Computed values

TaNb3W4 intermetallic (space group Pmmm) was studied in r2SCAN+SOC, where its formation energy equals 0.0 eV/atom.
Within r2SCAN+rVV10, C10H10Cl4N6Zn (space group Cmc21) is found to have an electron density of states mass of 16 m_e, an effective density of conduction states at 300 K of 1.6e+21 per cm³, a distance to the next conduction band of 0.00 eV, a hole mass of 11 m_e, a hole density of states mass of 12 m_e and an effective density of valence states at 300 K of 9.8e+20 per cm³.
zirconium oxide (Zr3O4) (space group I4/mmm) was studied in N12, where its volume equals 12 Å³/atom.
C15H9F5N2O2 (space group P-1) was studied in r2SCAN+rVV10 shifted to the HSE06 gap, where its refractive index at long wavelengths equals 1.76, its electronic permittivity equals 3.09, its refractive index at 589 nm equals 1.81, its birefringence at long wavelengths equals 0.422, its birefringence at 589 nm equals 0.480 and its Abbe number equals 21.
gold niobium telluride (AuNb4Te8) (space group R-3m) was studied in r2SCAN+rVV10, where its volume equals 28 Å³/atom.
rubidium rhodium iridium antimonide (RbRhIrSb2) (space group I-4m2) was studied in r2SCAN+rVV10, where its electrons per atom (filled shells, Sb 5s) equals 1.7, its band centre from the Fermi level (filled shells, Sb 5s) equals -10.07 eV, its electrons per atom (filled shells, Sb 5p) equals 3.5 and its band centre from the Fermi level (filled shells, Sb 5p) equals -3.77 eV.
Within DFT-r2SCAN, HfIn2 intermetallic (space group Pnma) is found to have a resistivity times mean free path along worst axis of 28.2 ×10⁻¹⁶ Ω m².
a-Ge–Te–S (36 at.% Ge, 39 at.% Te and 25 at.% S) was studied in DFT-r2SCAN (remark: a learned potential made the glass), where its static dielectric constant equals 17.824.